Q: What does r²SCAN+rVV10 give for cesium antimonide (Cs3Sb) (No. 194)?
A: The mean atomic volume is 53.8 Å³/atom.

Q: What does r²SCAN give for InMg3Ba2Ge4 (No. 115)?
A: The mean atomic volume is 25.2 Å³/atom.